First-principles data

We ran r²SCAN on tetragonal Pt5Sc4Ca (P4/mmm) and found that its reflectance (450 nm) is 33 %, its reflectance (550 nm) is 57 %, its reflectance (633 nm) is 65 % and its reflectance (650 nm) is 66 %.
We ran r²SCAN on orthorhombic Co3CaSi2 (Imma) and found that its largest spin moment within a sphere is 0.94 μB and its best other order less best altermagnet is -78 meV per magnetic atom.
When hexagonal BiSeBr (P63mc) is calculated with rev-vdW-DF2, the bulk modulus is 22 GPa.
When tetragonal AmOCl (P4/nmm) is calculated with r²SCAN, the mean Bader basin volume (Am) is 18.1 Å³, the mean Bader basin volume (O) is 11.7 Å³ and the mean Bader basin volume (Cl) is 25.0 Å³.
We ran r2SCAN+rVV10 on orthorhombic AgSrSb2 (Pnma) and found that its plasma frequency is 2.94 eV, its rms Fermi velocity is 4.23 ×10⁵ m/s, its resistivity times mean free path is 25.1 ×10⁻¹⁶ Ω m², its lowest plasma frequency is 2.36 eV, its highest plasma frequency is 3.36 eV and its resistivity times mean free path along best axis is 19.1 ×10⁻¹⁶ Ω m².
When epsilon1-Cu3Ge (at 300 K) is calculated with r²SCAN (remark: metallic, and in good metals electrons carry most of the heat; the lattice part leaves out scattering by electrons, so may be too high), the electronic thermal conductivity by Wiedemann Franz at 300 K (PBEsol) is 99 W/(m K), the lattice thermal conductivity (a) is 3.8 W/(m K), the lattice thermal conductivity (b) is 2.5 W/(m K) and the lattice thermal conductivity (c) is 2.5 W/(m K).
We ran r2SCAN+rVV10 on monoclinic DyTb2Rb3Te6 (C2/m) and found that its distance to the next valence band is 0.00 eV.
We ran r2SCAN+rVV10 on cubic NiWTi2 (Fm-3m) and found that its formation energy is -0.16 eV/atom.
We ran GGA-PBEsol on La7ThTa7SiO32 (P1) and found that its magnetic moment is 0.00 μB/atom.
When Ni6GaTe8Br3 (P-3m1) is calculated with r2SCAN+rVV10, the density is 6.08 g/cm³, the energy above competing phases is 73 meV/atom, the cohesive energy is 3.48 eV/atom and the states at Fermi level is 0.33 per eV per atom.
We ran MACE-MPA-0 (machine-learned potential) on orthorhombic PdV (Pmma) (+1.5% uniaxial strain along [100]) and found that its lowest optical phonon at the zone centre (negative if imaginary) is 67.12 cm⁻¹.
We ran HSE on monoclinic Ca2ICl3 (C2/m) and found that its calculated least direct gap is 5.31 eV, its calculated band gap with spin-orbit coupling is 5.13 eV and its calculated least direct gap with spin-orbit coupling is 5.16 eV.
We ran r²SCAN on tetragonal AuPt3Sr2Ge4 (P-4m2) and found that its states at the Fermi level is 0.40 per eV per atom.
We ran r²SCAN on LaHgGe (C2/m) and found that its unscreened plasma energy of free electrons is 3.11 eV, its least unscreened plasma energy over polarisations is 2.54 eV, its lowest plasmon is 11.98 eV, its sunlight absorbed by an opaque piece is 48 %, its daylight through a 10 nm film is 31 % and its width of hyperbolic range is 0.00 eV.
When orthorhombic InAg14Mg (Amm2) is calculated with r²SCAN, the mean Bader basin volume (Mg) is 6.2 Å³, the mean Bader basin volume (Ag) is 18.3 Å³ and the mean Bader basin volume (In) is 20.3 Å³.
We ran r²SCAN on orthorhombic Au2K2Rb2O (Immm) and found that its quadrupole coupling size (K) is 7.74 MHz, its highest NQR line (K) is 3.91 MHz, its field gradient Vzz (O) is -0.38 ×10²¹ V/m², its field gradient's asymmetry (O) is 0.66, its quadrupole coupling size (O) is 0.237 MHz and its highest NQR line (O) is 0.066 MHz.